Calculated properties

[r2SCAN+rVV10] HgScI3 (C2/m): Sc–I nearest-neighbor distance = 2.88 Å, dNN(Hg–Hg) = 3.60 Å